Q: What does DFT (r2SCAN) give for BaCu2Sn2 (space group No. 129)?
A: The unit cell volume is 235.2 Å³, the number of formula units Z is 2 and the volume per atom is 23.52 Å³.

Task: estimate the r²SCAN+U result for Rb2LiCoF6 (space group No. 225).
Answer: unit cell volume 544.8 Å³, number of atoms in the cell 40 and volume per atom 13.62 Å³